{"formula": "BaSrY4O8", "sg": "F-43m", "xc": "GAM", "conduction-band effective mass [m0]": 0.45}
{"formula": "RhNiAgF6", "sg": "P4_2nm", "xc": "r²SCAN+U", "conduction-band effective mass [m0]": 15.00}
{"formula": "HgPbK2F8", "sg": "P2/m", "xc": "r²SCAN", "conduction-band effective mass [m0]": 1.10}
{"formula": "Bi2YbO4I", "sg": "P4/mmm", "xc": "r²SCAN", "conduction-band effective mass [m0]": 28.00}
{"formula": "K5Pr4Si4O16F", "sg": "I-4", "xc": "r²SCAN", "conduction-band effective mass [m0]": 1.00}
{"formula": "α-oxygen (O)", "case": "at a pressure of 1.5 GPa", "xc": "HSE06+D3", "conduction-band effective mass [m0]": 1.75}
{"formula": "C20H19Br", "sg": "Pc", "xc": "r²SCAN+rVV10", "conduction-band effective mass [m0]": 3.30}
{"formula": "HgPbSe2", "sg": "Pnma", "xc": "mTASK", "conduction-band effective mass [m0]": 0.29}
{"formula": "SnAgY3S7", "sg": "P6_3", "xc": "r²SCAN", "conduction-band effective mass [m0]": 0.77}
{"formula": "potassium magnesium hydride", "sg": "Pm-3m", "xc": "r²SCAN", "conduction-band effective mass [m0]": 0.38}
{"formula": "Np2MnCs2S6", "sg": "C2/m", "xc": "r²SCAN+rVV10", "conduction-band effective mass [m0]": 27.00}
{"formula": "AlCaLiH6", "sg": "P-31c", "xc": "r²SCAN", "conduction-band effective mass [m0]": 0.54}
{"formula": "Zn3Fe8GaO16", "sg": "Pm", "xc": "r²SCAN+U", "conduction-band effective mass [m0]": 2.40}
{"formula": "UAc2CeO8", "sg": "P2/m", "xc": "r²SCAN", "conduction-band effective mass [m0]": 4.60}
{"formula": "NaBGeO4", "sg": "I-4", "xc": "PBEsol", "conduction-band effective mass [m0]": 0.52}
{"formula": "LiSc(BH4)4", "sg": "Ccc2", "xc": "r²SCAN", "conduction-band effective mass [m0]": 7.10}
{"formula": "ordered AgBiSe0.5S1.5", "sg": "Imm2", "xc": "r²SCAN", "conduction-band effective mass [m0]": 0.15}
{"formula": "bismuth orthoborate", "sg": "P2/c", "xc": "r²SCAN", "conduction-band effective mass [m0]": 1.10}
{"formula": "RhYH6", "sg": "R-3m", "xc": "HSE06", "conduction-band effective mass [m0]": 0.50}
{"formula": "ordered CsLiTe0.5Se0.5", "sg": "P4mm", "xc": "r²SCAN+rVV10", "conduction-band effective mass [m0]": 0.71}
{"formula": "InMnLaTe3", "sg": "Pnma", "xc": "r²SCAN+rVV10", "conduction-band effective mass [m0]": 2.90}
{"formula": "ReLaK2O6", "sg": "Fm-3m", "xc": "r²SCAN", "conduction-band effective mass [m0]": 0.75}
{"formula": "CaYP7O20", "sg": "C2/c", "xc": "r²SCAN", "conduction-band effective mass [m0]": 0.58}
{"formula": "BiScSb2Te6", "sg": "R3m", "xc": "rVV10", "conduction-band effective mass [m0]": 0.28}